{"compound": "KBeCrS3", "space_group": "Cmcm", "method": "DFT-r2SCAN", "formation energy from the elements [eV atom⁻¹]": -1.25}
{"compound": "SrPO3", "space_group": "I4/mmm", "method": "DFT-PBEsol", "formation energy from the elements [eV atom⁻¹]": -2.20}